First-principles data

Task: estimate the r²SCAN+rVV10 result for Ca3Se2Te (Immm).
Answer: Te 5s electron count per atom (filled states) 1.8, DOS-weighted average of E − E_VBM over occupied Te 5s states -10.07 eV, Te 5p electron count per atom (filled states) 5.4, DOS-weighted average of E − E_VBM over occupied Te 5p states -1.57 eV, Se 4p electron count per atom (filled states) 5.4 and DOS-weighted average of E − E_VBM over occupied Se 4p states -1.91 eV

Task: estimate the DFT-r2SCAN result for cubic pyrochlore Ca2O7Os2.
Answer: Os 5d electron count per atom (filled states) 5.3, DOS-weighted average of E − E_VBM over occupied Os 5d states -4.63 eV, O 2p electron count per atom (filled states) 5.0 and DOS-weighted average of E − E_VBM over occupied O 2p states -3.88 eV

Task: estimate the DFT-r2SCAN result for La8Ag2Al (C2/m).
Answer: La 5d electron count per atom (filled states) 2.3, centroid of the occupied La 5d PDOS (E_F = 0) -1.04 eV, La 4f electron count per atom (filled states) 0.1, centroid of the occupied La 4f PDOS (E_F = 0) -0.73 eV, Ag 4d electron count per atom (filled states) 9.7 and centroid of the occupied Ag 4d PDOS (E_F = 0) -4.98 eV

Q: What does r²SCAN+rVV10 give for C6H5FN2O4 (Pc)?
A: The N 2p electron count per atom (filled states) is 3.3, the DOS-weighted average of E − E_VBM over occupied N 2p states is -5.76 eV, the F 2p electron count per atom (filled states) is 5.2 and the DOS-weighted average of E − E_VBM over occupied F 2p states is -5.70 eV.

Task: estimate the DFT-r2SCAN result for Nb2V2W (Cmcm).
Answer: Nb 4d electron count per atom (filled states) 4.3, centroid of the occupied Nb 4d PDOS (E_F = 0) -1.99 eV, V 3d electron count per atom (filled states) 3.9, centroid of the occupied V 3d PDOS (E_F = 0) -1.42 eV, W 5d electron count per atom (filled states) 5.0 and centroid of the occupied W 5d PDOS (E_F = 0) -2.09 eV

Task: estimate the DFT-r2SCAN result for Co2FeGe (P4/mmm).
Answer: Ge 4p electron count per atom (filled states) 3.2 and centroid of the occupied Ge 4p PDOS (E_F = 0) -5.07 eV

Task: estimate the DFT-r2SCAN result for Co2ScSi4 (Pnma).
Answer: Sc 3d electron count per atom (filled states) 2.2, centroid of the occupied Sc 3d PDOS (E_F = 0) -2.90 eV, Co 3d electron count per atom (filled states) 8.1, centroid of the occupied Co 3d PDOS (E_F = 0) -2.31 eV, Si 3p electron count per atom (filled states) 2.8 and centroid of the occupied Si 3p PDOS (E_F = 0) -4.52 eV

Q: What does DFT-r2SCAN give for Sc4GaSnN2 (P-6m2)?
A: The Sc 3d electron count per atom (filled states) is 1.7, the centroid of the occupied Sc 3d PDOS (E_F = 0) is -2.52 eV, the Ga 4s electron count per atom (filled states) is 1.3, the centroid of the occupied Ga 4s PDOS (E_F = 0) is -5.61 eV, the Ga 4p electron count per atom (filled states) is 2.3 and the centroid of the occupied Ga 4p PDOS (E_F = 0) is -1.81 eV.